DFT results

1. tantalum monocarbide (TaC) in P-6m2, keeping the TaN lattice: GGA-PBE density of states N(E) averaged over approximately E_F ± 0.2 eV 0.741 states/eV per atom, average v_F 4.033 10⁵ m/s
2. delta-tungsten monocarbide, at 2.5 GPa: DFT-LDA density of states N(E) averaged over approximately E_F ± 0.2 eV 0.149 states/eV per atom, direction-averaged ω_p 3.460 eV, ħω_p,ab 3.522 eV, Drude plasma frequency for light polarized along c 3.333 eV, orientation-averaged ρλ product 23.48 10⁻¹⁶ Ω m², basal-plane ρλ 22.13 10⁻¹⁶ Ω m²
3. Mo1 Ru1 in P-3m1: optB88-vdW density of states N(E) averaged over approximately E_F ± 0.2 eV 0.943 states/eV per atom, average v_F 4.287 10⁵ m/s
4. D022 tantalum trialuminide: GGA-PBE density of states N(E) averaged over approximately E_F ± 0.2 eV 0.164 states/eV per atom, average v_F 3.476 10⁵ m/s
5. Y2C in R-3m, +3% uniaxial strain along [0001]: DFT-LDA density of states N(E) averaged over approximately E_F ± 0.2 eV 0.919 states/eV per atom, average v_F 2.452 10⁵ m/s
6. AlB2-type vanadium diboride: GGA-PBE density of states N(E) averaged over approximately E_F ± 0.2 eV 0.418 states/eV per atom, average v_F 4.830 10⁵ m/s
7. Ag1 Au1 In1 in F-43m: r²SCAN density of states N(E) averaged over approximately E_F ± 0.2 eV 0.374 states/eV per atom, average v_F 11.68 10⁵ m/s, direction-averaged ω_p 8.209 eV, orientation-averaged ρλ product 9.231 10⁻¹⁶ Ω m²
8. rock-salt YAs in Fm-3m: GGA-PBEsol density of states N(E) averaged over approximately E_F ± 0.2 eV 0.117 states/eV per atom, direction-averaged ω_p 2.538 eV, orientation-averaged ρλ product 55.60 10⁻¹⁶ Ω m²